Computed values

| Crystal | Space group | Theory | Remark | Result |
|---|---|---|---|---|
| MnPdCl6 | P-31m, trigonal | hybrid DFT (HSE06) | - | maximum absolute site-projected moment within Mn spheres 4.46 μB |
| RbTl3Mn2Cl9 | P-3m1, trigonal | hybrid DFT (HSE06) | - | maximum absolute site-projected moment within Mn spheres 4.15 μB |
| RhZr3S6 | R-3 | hybrid DFT (HSE06) | - | maximum absolute site-projected moment within Rh spheres 0.87 μB |
| Mg5FeO6 | C2/m | hybrid DFT (HSE06) | - | maximum absolute site-projected moment within Fe spheres 3.47 μB |
| BaCoTaO5 | C2/c | hybrid DFT (HSE06) | - | maximum absolute site-projected moment within Co spheres 2.94 μB; maximum absolute site-projected moment within O spheres 0.18 μB |
| Ag2NiVS4 | P-42m, tetragonal | hybrid DFT (HSE06) | - | maximum absolute site-projected moment within Ni spheres 1.00 μB; maximum absolute site-projected moment within V spheres 0.47 μB |
| Fe5(TeO3)6Cl2 | P1, triclinic | hybrid DFT (HSE06) | - | maximum absolute site-projected moment within Fe spheres 4.03 μB; maximum absolute site-projected moment within O spheres 0.19 μB |
| Sr7CaMn3Ti5O24 | Cm, monoclinic | hybrid DFT (HSE06) | - | maximum absolute site-projected moment within Mn spheres 2.58 μB |
| MnH2Br6 | C2/c, monoclinic | hybrid DFT (HSE06) | - | maximum absolute site-projected moment within Mn spheres 3.49 μB; maximum absolute site-projected moment within Br spheres 0.13 μB |
| Y2MgRhO6 | P21/c, monoclinic | hybrid DFT (HSE06) | - | maximum absolute site-projected moment within Rh spheres 0.58 μB |
| Y2CuGe2O8 | Cm, monoclinic | hybrid DFT (HSE06) | - | maximum absolute site-projected moment within Cu spheres 0.73 μB |
| Rb2HgF6 | Fm-3m, cubic | hybrid DFT (HSE06) | - | maximum absolute site-projected moment within Hg spheres 0.59 μB; maximum absolute site-projected moment within F spheres 0.24 μB |
| CuSeO4·5H2O | P-1, triclinic | hybrid DFT (HSE06) | - | maximum absolute site-projected moment within Cu spheres 0.81 μB |
| ZnCoP2O7 | P-1, triclinic | hybrid DFT (HSE06) | - | maximum absolute site-projected moment within Co spheres 2.63 μB |
| Ba2NiPoO6 | C2/m, monoclinic | hybrid DFT (HSE06) | - | maximum absolute site-projected moment within Ni spheres 1.67 μB |
| Ba4Ag2Mn2O2(AsO3)(AsO4)3 | P1 | hybrid DFT (HSE06) | - | maximum absolute site-projected moment within Mn spheres 3.31 μB |
| CuNiAlF6 | P-31c | hybrid DFT (HSE06) | - | maximum absolute site-projected moment within Ni spheres 1.76 μB |
| Rb3NaCa2F9 | P-3m1, trigonal | hybrid DFT (HSE06) | - | maximum absolute site-projected moment within F spheres 0.17 μB |
| CsLiUCl6 | P312, trigonal | hybrid DFT (HSE06) | - | maximum absolute site-projected moment within U spheres 1.87 μB |
| TiO | Pmm2, orthorhombic | hybrid DFT (HSE06) | - | maximum absolute site-projected moment within Ti spheres 0.56 μB |
| Ca2TiVO6 | P21/c, monoclinic | hybrid DFT (HSE06) | - | maximum absolute site-projected moment within V spheres 0.78 μB |
| Sr2FeSbO6 | Fm-3m, cubic | hybrid DFT (HSE06) | - | maximum absolute site-projected moment within Fe spheres 4.04 μB |
| C8H4Cl2CuN2S4 | C2/m, monoclinic | hybrid DFT (HSE06) | - | maximum absolute site-projected moment within Cu spheres 0.68 μB |
| BaCe3S6 | P21/m | hybrid DFT (HSE06) | - | maximum absolute site-projected moment within Ce spheres 0.97 μB |
| Sr2Ca2CuCo3O12 | Pm, monoclinic | hybrid DFT (HSE06) | - | maximum absolute site-projected moment within Co spheres 2.55 μB; maximum absolute site-projected moment within Cu spheres 0.92 μB; maximum absolute site-projected moment within O spheres 0.15 μB |
| RbKCuF4 | Cmcm, orthorhombic | hybrid DFT (HSE06) | - | maximum absolute site-projected moment within Cu spheres 0.83 μB |
| TlCr2Br6 | P-31m | hybrid DFT (HSE06) | - | maximum absolute site-projected moment within Cr spheres 3.30 μB |
| Fr2CuO2 | I4/mmm, tetragonal | hybrid DFT (HSE06) | - | maximum absolute site-projected moment within Cu spheres 0.36 μB; maximum absolute site-projected moment within O spheres 0.32 μB |
| Sr2Mn(CO3)F5 | P21/c | hybrid DFT (HSE06) | - | maximum absolute site-projected moment within Mn spheres 3.33 μB |
| BaFe2Nb2(PO4)6 | P21/c, monoclinic | hybrid DFT (HSE06) | - | maximum absolute site-projected moment within Fe spheres 4.10 μB |
| CdMn7O12 | Im-3 | hybrid DFT (HSE06) | - | maximum absolute site-projected moment within Mn spheres 3.42 μB |
| Sm3FeO6 | Cmc21 | hybrid DFT (HSE06) | 4f moments left out | maximum absolute site-projected moment within Fe spheres 3.77 μB; maximum absolute site-projected moment within O spheres 0.18 μB |